Calculated properties

monoclinic ZnInTiF₆ [C2/c] by DFT-HSE06 → calculated smallest direct gap 3.34 eV
tetragonal Ti₂IrZn [P4/mmm] by DFT-r2SCAN → N(EF) with SOC 0.75 per eV per atom, cohesive energy Ec including the spin-orbit interaction 4.87 eV/atom